| Compound | Symmetry | System | Theory | Electronic band gap used (HSE06 hybrid functional, spin-orbit effects included) [eV] |
|---|---|---|---|---|
| 1T-germanium(IV) sulfide | P-3m1, #164 | - | r²SCAN's bands fitted to HSE06's (with spin-orbit coupling) | 1.46 |
| Rb2TeS | Pnma, #62 | - | r²SCAN's bands fitted to HSE06's (with spin-orbit coupling) | 2.59 |
| B-V2O5 | C2/c | temperature: 900, bands: hse06, carriers: electrons, doping: 19 | r²SCAN's bands fitted to HSE06's (with spin-orbit coupling) | 2.63 |
| MgSb2 | I4122 | temperature: 300, bands: hse06, carriers: holes, doping: 19 | r²SCAN's bands fitted to HSE06's (with spin-orbit coupling) | 1.27 |
| LiGa6Si | Cmce, #64 | temperature: 900, bands: hse06, carriers: holes, doping: 19 | r²SCAN's bands fitted to HSE06's (with spin-orbit coupling) | 1.26 |
| copper barium tin selenide | Ama2, #40 | - | r²SCAN's bands fitted to HSE06's (with spin-orbit coupling) | 1.50 |
| PbZnTe2 | R3m, #160 | temperature: 600, bands: hse06, carriers: holes, doping: 19 | r²SCAN's bands fitted to HSE06's (with spin-orbit coupling) | 0.98 |
| ZrOTe | P4/nmm, #129 | - | r²SCAN's bands fitted to HSE06's (with spin-orbit coupling) | 0.90 |
| ScAlCO | R-3m, #166 | temperature: 600, bands: hse06, carriers: electrons, doping: 19 | r²SCAN's bands fitted to HSE06's (with spin-orbit coupling) | 1.18 |